Simulation summary

r2SCAN meta-GGA run on AlCuGeS4 (space group No. 82) (remark: signs depend on the cell's orientation) finished: piezoelectric stress coefficient (e14) = -0.07 C/m², piezoelectric stress coefficient (e15) = 0.09 C/m², piezoelectric stress coefficient (e31) = 0.08 C/m², piezoelectric stress coefficient (e36) = -0.17 C/m²
r2SCAN+rVV10 and r2SCAN run on SbP5 (space group No. 8) (remark: signs depend on the cell's orientation) finished: piezoelectric stress coefficient (e31) = 0.07 C/m², piezoelectric stress coefficient (e32) = -0.02 C/m², piezoelectric stress coefficient (e33) = -0.17 C/m², piezoelectric stress coefficient (e35) = 0.05 C/m²
r2SCAN meta-GGA run on wurtzite lithium bromide (space group No. 186) (remark: signs depend on the cell's orientation) finished: piezoelectric stress coefficient (e15) = -0.11 C/m², piezoelectric stress coefficient (e31) = -0.14 C/m², piezoelectric stress coefficient (e33) = 0.29 C/m²
r2SCAN+U and HSE06 run on V3InO8 (space group No. 1) (remark: signs depend on the cell's orientation) finished: piezoelectric stress coefficient (e21) = 0.76 C/m², piezoelectric stress coefficient (e22) = -0.61 C/m², piezoelectric stress coefficient (e23) = -0.43 C/m², piezoelectric stress coefficient (e24) = 0.24 C/m², piezoelectric stress coefficient (e25) = 0.06 C/m², piezoelectric stress coefficient (e26) = -0.04 C/m²